| Formula | Symmetry | Functional | Total spin moment [μB/formula unit] |
|---|---|---|---|
| monoclinic Be₃SiO₅ | P2₁, #4 | r2SCAN meta-GGA | 0.00 |